First-principles data

When MoCuF6 (space group No. 2) is calculated with PBEsol+U, the ε(0) is 7. When ordered Zr0.5Ti0.5PtSi (space group No. 115) (-2.4% biaxial strain in the (100) plane, other dimensions held) is calculated with PBEsol (remark: doubtful), the ε(0) is 21. When fergusonite NbLaO4 (+2.4% biaxial strain in the (001) plane, other dimensions held) is calculated with PBEsol, the ε(0) is 26. In the lab, unstrained NbLaO4 (C2/c) shows a static permittivity of 20 (ceramic, at microwave frequency). When BaGaSnH (space group P3m1) is calculated with r2SCAN, the ε(0) is 20. We ran r2SCAN on MgSiAsP (space group No. 24) and found that its ε(0) is 10. We ran r2SCAN on CaF2 (space group Pnma) and found that its ε(0) is 11. When CaF2 (cubic, Fm-3m) is measured, the static permittivity is 6.81 (single crystal, 300 K). When LiK2BO3 (space group No. 5) is calculated with r2SCAN, the ε(0) is 9. When AlGaMgS3Te (space group No. 1) is calculated with PBEsol, the ε(0) is 9.